Calculations on Y5AlGe5 (space group Cmcm, orthorhombic) with DFT-r2SCAN yield a ΔE_hull of 5 meV atom⁻¹, a cohesive energy of 4.87 eV atom⁻¹, an electronic DOS g(EF) of 0.45 per eV per atom, a γ_bare of 11.7 mJ/(mol K²) and a density of 5.70 g/cc.
Calculations on ScZr2 (space group Cmcm, orthorhombic) with DFT-r2SCAN yield a ΔE_hull of 17 meV atom⁻¹, a cohesive energy of 5.13 eV atom⁻¹, an electronic DOS g(EF) of 1.00 per eV per atom, a γ_bare of 7.08 mJ/(mol K²) and a density of 5.31 g/cc.
Calculations on CoCrO4 (space group I4_1md, tetragonal) with r2SCAN+U yield a ΔE_hull of 109 meV atom⁻¹, an electronic DOS g(EF) of 0.22 per eV per atom, a γ_bare of 3.06 mJ/(mol K²) and a density of 5.37 g/cc. When CoCrO4 (phase not stated) is measured, the density is 4 g/cm³ (298 K).
With DFT-r2SCAN, we obtain for MgMnB4 (space group Pbam, orthorhombic) a ΔE_hull of 0.0 meV atom⁻¹, a cohesive energy of 5.25 eV atom⁻¹, an electronic DOS g(EF) of 0.11 per eV per atom, a γ_bare of 1.50 mJ/(mol K²) and a density of 3.90 g/cc.
With DFT-r2SCAN, we obtain for La2Ni4AlSi3 (space group P-4m2, tetragonal) a ΔE_hull of 15 meV atom⁻¹, a cohesive energy of 5.14 eV atom⁻¹, an electronic DOS g(EF) of 0.68 per eV per atom, a γ_bare of 16.0 mJ/(mol K²) and a density of 6.33 g/cc.
Calculations on TaVGaC (space group P-6m2, hexagonal) with DFT-r2SCAN yield a ΔE_hull of 21 meV atom⁻¹, a cohesive energy of 6.33 eV atom⁻¹, an electronic DOS g(EF) of 0.37 per eV per atom, a γ_bare of 3.48 mJ/(mol K²), a density of 9.96 g/cc and a ΔHf (incl. SOC) of -0.563 eV atom⁻¹.
With DFT-r2SCAN, we obtain for CaMgAu (space group I4/mmm, tetragonal) a ΔE_hull of 37 meV atom⁻¹, a cohesive energy of 3.05 eV atom⁻¹, an electronic DOS g(EF) of 0.49 per eV per atom, a γ_bare of 3.45 mJ/(mol K²), a density of 6.06 g/cc and a ΔHf (incl. SOC) of -0.662 eV atom⁻¹.
Calculations on LaPd6Ge4 (space group P-6m2, hexagonal) with DFT-r2SCAN yield a ΔE_hull of 7 meV atom⁻¹, a cohesive energy of 4.68 eV atom⁻¹, an electronic DOS g(EF) of 0.49 per eV per atom, a γ_bare of 12.8 mJ/(mol K²) and a density of 9.60 g/cc.